{"formula": "orthorhombic intermetallic CoCuAl2", "sg": "#65", "xc": "SevenNet-l3i5 (machine-learned potential)", "volume of the conventional unit cell (24 atoms) [Å³]": 351.0}
{"formula": "monoclinic Tb3Y2Ru2O12 (terbium yttrium ruthenium oxide)", "sg": "#12", "xc": "PBEsol", "volume of the conventional unit cell [Å³]": 480.2, "number of formula units Z": 2, "volume per atom [Å³]": 12.64}
{"formula": "Cs2Na2HfSe4", "sg": "C222", "xc": "r²SCAN", "volume of the conventional unit cell [Å³]": 673.1, "number of atoms in the cell": 18, "volume per atom [Å³]": 37.40}
{"formula": "rhombohedral Al2LiO6Sb", "sg": "#148", "xc": "r²SCAN", "volume of the conventional unit cell (hexagonal axes) [Å³]": 562.2, "number of atoms in the cell": 60, "volume per atom [Å³]": 9.370}
{"formula": "PdSeS", "sg": "Pca21", "xc": "PBEsol", "volume of the conventional unit cell (12 atoms) [Å³]": 236.4}
{"formula": "hexagonal Co6Ge4Si2Ti", "sg": "#187", "xc": "PET-OMat-S (machine-learned potential)", "volume of the conventional unit cell [Å³]": 163.2, "number of atoms in the cell": 13}
{"formula": "rhombohedral CdPbSTe", "sg": "#160", "xc": "r²SCAN", "volume of the conventional unit cell (hexagonal axes) [Å³]": 326.1, "number of formula units Z": 3, "volume per atom [Å³]": 27.17}
{"formula": "MnAl", "sg": "Pm-3m", "xc": "PBE", "remark": "not the ground state", "volume of the conventional unit cell [Å³]": 26.41, "number of formula units Z": 1}
{"formula": "trigonal WSnTe4 (tungsten tin telluride)", "sg": "#156", "xc": "rev-vdW-DF2", "volume of the conventional unit cell (6 atoms) [Å³]": 171.0, "volume per atom [Å³]": 28.50}
{"formula": "orthorhombic BFSe", "sg": "#38", "xc": "PBE", "volume of the conventional unit cell (Z = 2) [Å³]": 161.2}
{"formula": "orthorhombic GeO6Ti2", "sg": "#72", "xc": "HSEsol", "volume of the conventional unit cell [Å³]": 695.5, "number of formula units Z": 4}
{"formula": "InBSb2", "sg": "R3m", "xc": "PET-OMat-S (machine-learned potential)", "volume of the conventional unit cell (hexagonal axes, Z = 3) [Å³]": 311.2}